According to PET-OMAD, Reuss's bound at 300 K, on a structure that the potential relaxed and DFT didn't, antiperovskite Sr3SnO (Pm-3m) has a Reuss bulk modulus at 300 K by a learned potential of 42.6 GPa.

At the PET-OMAD, Reuss's bound at 300 K (on a structure that the potential relaxed and DFT didn't) level, SrTiN2 (P4/nmm) shows a Reuss bulk modulus at 300 K by a learned potential of 122 GPa.

At the PET-OMat, Reuss's bound at 300 K (on a structure that the potential relaxed and DFT didn't) level, Ag3CoCl8 (R-3) shows a Reuss bulk modulus at 300 K by a learned potential of 9 GPa.

At the a learned potential, Reuss's bound at 300 K, on a structure that the potential relaxed and DFT didn't level, Ti2WGe2 (P4/mbm) shows a Reuss bulk modulus at 300 K by a learned potential of 160.5 GPa.

According to PET-OMat, Reuss's bound at 300 K, on a structure that the potential relaxed and DFT didn't, Tb2TaWC3 (Cm) has a Reuss bulk modulus at 300 K by a learned potential of 151.4 GPa.

At the a learned potential, Reuss's bound at 300 K, on a structure that the potential relaxed and DFT didn't level, LiRh2P (Fm-3m) shows a Reuss bulk modulus at 300 K by a learned potential of 200.4 GPa.

At the a learned potential, Reuss's bound at 300 K, on a structure that the potential relaxed and DFT didn't level, Y4Sn3 (I-43d) shows a Reuss bulk modulus at 300 K by a learned potential of 66.3 GPa.

At the a learned potential, Reuss's bound at 300 K, on a structure that the potential relaxed and DFT didn't level, HoCoPd6 (Fm-3m) shows a Reuss bulk modulus at 300 K by a learned potential of 150.9 GPa.

At the a learned potential, Reuss's bound at 300 K, on a structure that the potential relaxed and DFT didn't level, CaTaN2 (R-3m) shows a Reuss bulk modulus at 300 K by a learned potential of 204.6 GPa.

At the a learned potential, Reuss's bound at 300 K, on a structure that the potential relaxed and DFT didn't level, Rb5AgSb2 (R-3m) shows a Reuss bulk modulus at 300 K by a learned potential of 13.3 GPa.

According to PET-OMAD, Reuss's bound at 300 K (on a structure that the potential relaxed and DFT didn't), ScMoSi (P-62m) has a Reuss bulk modulus at 300 K by a learned potential of 137 GPa.

At the a learned potential, Reuss's bound at 300 K, on a structure that the potential relaxed and DFT didn't level, Li4MgRh6Sb6 (Im-3m) shows a Reuss bulk modulus at 300 K by a learned potential of 82.6 GPa.

At the a learned potential, Reuss's bound at 300 K, on a structure that the potential relaxed and DFT didn't level, Mg2Pd5CdPb2 (R3m) shows a Reuss bulk modulus at 300 K by a learned potential of 110.2 GPa.

According to a learned potential, Reuss's bound at 300 K, on a structure that the potential relaxed and DFT didn't, MgSn2Sb2 (R-3m) has a Reuss bulk modulus at 300 K by a learned potential of 43.9 GPa.

According to a learned potential, Reuss's bound at 300 K, on a structure that the potential relaxed and DFT didn't, Ti5GaSb2 (I4/mcm) has a Reuss bulk modulus at 300 K by a learned potential of 116.6 GPa.